First-principles data

r²SCAN gives monoclinic NiCo3Fe in P21/m, #11 (remark: another spin order may be lower) a net moment of 9.03 μB/formula unit.

r²SCAN gives monoclinic CaK2As2O7 in C2/c, #15 a net magnetic moment of 0.00 μB per formula unit.

optB86b-vdW gives braunite (Mn7SiO12) a total magnetic moment per formula unit of 0.00 μB.

WC predicts that ZnVF6 in R-3m (remark: another spin order may be lower) has a total spin moment per formula unit of 1.00 μB.

r²SCAN gives monoclinic Cu4Ni3CoV4 in P2/m, #10 (remark: the magnetic order is undecided) a total spin moment per formula unit of 0.02 μB.

r²SCAN gives CsAsBr6 in R-3 a magnetic moment of 0.00 μB/formula unit.

r²SCAN predicts that tetragonal Ga2ZnRh4Cr in P4/mmm, #123 has a total spin moment of 0.00 μB per formula unit.

r2SCAN+rVV10 gives tetragonal Be7C2N2 in P-4m2, #115 a net magnetic moment of 0.00 μB per formula unit.

LDA predicts that orthorhombic CuPtCe2Mg4 in Amm2, #38 (remark: another spin order may be lower) has a magnetic moment of 1.39 μB per formula unit.

optB88-vdW predicts that monoclinic AlTi2BaO6 in Cm, #8 (remark: another spin order may be lower) has a total spin moment per formula unit of 0.98 μB.

PBE+U predicts that K3VO3F2 in Fmm2 has a total magnetic moment of 0.00 μB per formula unit.

PBEsol predicts that rhombohedral NiFe3S6 in R-3, #148 (remark: another spin order may be lower) has a total magnetic moment per formula unit of 2.76 μB.

r²SCAN gives monoclinic PdNiCo3Fe5 in Cm, #8 (remark: another spin order may be lower) a total magnetic moment of 21.65 μB/formula unit.

PBEsol predicts that tetragonal AlGaCo4U4 in P4/m, #83 has a magnetic moment of 0.00 μB/formula unit.

HSE06 predicts that orthorhombic AlIn3AsP3 in Pmm2, #25 has a magnetic moment of 0.00 μB per formula unit.

rev-vdW-DF2 predicts that Hg3Ti5Br10 in Cm has a M_tot per f.u. of 0.00 μ_B.

r2SCANh predicts that triclinic GaCd7P16 in P1, #1 has a magnetic moment of 0.00 μB per formula unit.

r²SCAN gives rhombohedral PbSiC2 in R3m, #160 a net magnetic moment of 0.00 μB per formula unit.

r²SCAN predicts that YCrTeO6 in P-31c has a net magnetic moment of 0.00 μB per formula unit.

r²SCAN predicts that cubic ScTl3F6 in Fm-3m, #225 has a magnetic moment per formula unit of 0.00 μB.

MS-B86bl gives orthorhombic AlMn3Ta2 in Cmmm, #65 (remark: another spin order may be lower) a magnetic moment per formula unit of 1.90 μB.

r2SCAN+rVV10 predicts that Th2N2ClF in R-3m has a net moment of 0.00 μB/formula unit.

r2SCAN+rVV10 gives orthorhombic WVN3 in Pca21, #29 a total spin moment per formula unit of 0.00 μB.

r²SCAN gives monoclinic In2GeSe4 in C2/m, #12 a net moment per formula unit of 0.00 μB.

r²SCAN predicts that Cs2KNiF5 in P4/mbm (remark: another spin order may be lower) has a total magnetic moment of 2.00 μB per formula unit.

PBEsol predicts that trigonal Hf2CrCN2 in P3m1, #156 (remark: another spin order may be lower) has a M_tot per f.u. of 2.00 μ_B.

r2SCAN+rVV10 gives trigonal TiBeBaO4 in P3, #143 a magnetic moment per formula unit of 0.00 μB.

r²SCAN gives rhombohedral Rh9Y2Sr in R-3m, #166 a net magnetic moment of 0.00 μB per formula unit.

r2SCAN+rVV10 predicts that WAs2 in C2/m has a total magnetic moment of 0.00 μB/formula unit.

r2SCAN+U gives LiFeF4 in Pnc2 a magnetic moment per formula unit of 0.00 μB.

r²SCAN gives tetragonal TcZr2Y2H6 in I4/mmm, #139 a total spin moment per formula unit of 0.00 μB.

r2SCAN+rVV10 gives monoclinic CdSr2TeO6 in P21/c, #14 a magnetic moment per formula unit of 0.00 μB.